First-principles data

Formula  Space group  System  Theory  Remark  Result
monoclinic HfO₂  -  interstitial Pd (Pdᵢ) diffusion, neutral charge state  DFT-HSE06  -  ΔEm for migration in the (1 0 0) plane 2.50 eV
MgO  Fm-3m  Cl migration by the vacancy mechanism, rock-salt, on O's site, paired with a vacancy of O, charge +1  DFT-r2SCAN  At the highest saddle the closed shell isn't the lowest electronic state  migration barrier in all three dimensions 4.80 eV; energy of the highest-lying transition state in which the impurity atom moves 4.76 eV
wurtzite GaN  -  interstitial Zr (Zrᵢ) diffusion, 4+ charge state  RPA+ on r²SCAN's orbitals  In r2SCAN a form with the displaced host atom further from the guest, or the host further rearranged, lies up to 0.2 eV below the lowest compact form; this method missed its lab check  ΔEm for migration in the (0 0 1) plane 1.54 eV
hexagonal BN  -  interstitial Zn (Znᵢ) diffusion, 2+ charge state  DFT-r2SCAN  -  ΔEm for migration in the (0 0 1) plane 0.31 eV
bixbyite In₂O₃  -  interstitial Fe (Feᵢ) diffusion, 3+ charge state, unpaired electrons: 5  DFT-r2SCAN  -  migration barrier in all three dimensions 1.07 eV
zinc-blende CdTe  -  vacancy-mediated As diffusion on the Te sublattice, 1+ charge state  DFT-r2SCAN  -  migration barrier in all three dimensions 1.58 eV; energy of the highest-lying transition state in which the impurity atom moves 1.58 eV